Calculated properties

1. tetragonal Pt2Co3Si10 (#139): r2SCAN conventional cell volume (Z = 2) 411.9 Å³
2. hexagonal zirconium(III) nitride (#194): PBEsol conventional cell volume (Z = 2) 47.11 Å³, volume per atom 11.78 Å³
3. cubic Ir8Ni8Sc6Si7 (#225): r2SCAN conventional cell volume 1634 Å³, number of formula units Z 4
4. LuS2 (P21/c): r2SCANh conventional cell volume (12 atoms) 229.5 Å³
5. Li4FeTeO6 (C2): r2SCAN+U conventional cell volume 227.5 Å³, number of formula units Z 2
6. rhombohedral C3Si (#160): GFN1-xTB (tight binding) conventional cell volume (hexagonal axes, 12 atoms) 99.61 Å³
7. orthorhombic Cu4RhFe (#38): r2SCAN conventional cell volume 145.4 Å³, number of atoms in the cell 12
8. trigonal Zn2OCl2 (#164): LDA conventional cell volume 75.47 Å³, number of atoms in the cell 5, volume per atom 15.09 Å³
9. orthorhombic W2Nb2ZrHf (#51): PBEsol conventional cell volume 224.3 Å³, number of formula units Z 2
10. tetragonal rubidium monouranate (#139): r2SCAN conventional cell volume 265.3 Å³, number of formula units Z 2
11. monoclinic ScBiTe3 (#13): r2SCAN+rVV10 conventional cell volume 656.6 Å³, number of formula units Z 4
12. tetragonal Al4Nb2La (#139): r2SCAN conventional cell volume (Z = 2) 271.7 Å³, volume per atom 19.40 Å³
13. Ti2PtNiAl2 (P-6m2): r2SCAN conventional cell volume (6 atoms) 87.42 Å³, volume per atom 14.57 Å³
14. monoclinic BeAgRbBr4 (#11): r2SCAN+rVV10 conventional cell volume 391.9 Å³, number of atoms in the cell 14
15. tetragonal AlCo2Ge (#123): r2SCAN conventional cell volume 46.15 Å³, number of atoms in the cell 4
16. hexagonal Nb4C2SbS (#187): r2SCAN conventional cell volume 118.7 Å³, number of atoms in the cell 8
17. tetragonal In6AuNiPd4 (#139): SevenNet-0 (machine-learned potential) conventional cell volume 436.2 Å³, number of atoms in the cell 24
18. FePO (P21/c): r2SCAN conventional cell volume (Z = 4) 131.4 Å³
19. hexagonal ReSTe (#187): PBE+D3(BJ) conventional cell volume 121.1 Å³, number of formula units Z 2
20. monoclinic CuSrBaAsO (#6): r2SCAN+rVV10 conventional cell volume (Z = 2) 225.3 Å³, volume per atom 22.53 Å³
21. hexagonal InTlThF6 (#174): PBEsol conventional cell volume 153.3 Å³, number of atoms in the cell 9
22. Ni3Si(BO3)2(CO3)2 (R-3): r2SCAN conventional cell volume (hexagonal axes) 508.2 Å³, number of atoms in the cell 60
23. tetragonal Fe2PrGe2 (#139): r2SCAN conventional cell volume (Z = 2) 177.9 Å³
24. hexagonal ThPo (#194): r2SCAN+rVV10 conventional cell volume (4 atoms) 133.2 Å³
25. cubic boron monoarsenide: GFN1-xTB (tight binding) conventional cell volume (Z = 4) 104.5 Å³, volume per atom 13.06 Å³
26. hexagonal niobium monoarsenide (#194): r2SCAN conventional cell volume (8 atoms) 142.9 Å³
27. Li4BaCa2Si2N6 (C2/m): r2SCAN conventional cell volume 353.4 Å³, number of atoms in the cell 30
28. ZrPbGeSiO8 (I-4): MACE-MPA-0+D3(BJ) (machine-learned potential) conventional cell volume (24 atoms) 259.4 Å³
29. rhombohedral MnCoCa2O6 (#148): r2SCANh conventional cell volume (hexagonal axes) 301.5 Å³, number of formula units Z 3
30. wurtzite indium monophosphide: HSE06 conventional cell volume 102.8 Å³, number of atoms in the cell 4, volume per atom 25.70 Å³
31. monoclinic zirconium(IV) oxide: rigid-ion Morse (force field) conventional cell volume (Z = 4) 141.6 Å³
32. cubic TiZrBa2O6 (#225): rigid-ion Morse (force field) conventional cell volume (40 atoms) 548.4 Å³, volume per atom 13.71 Å³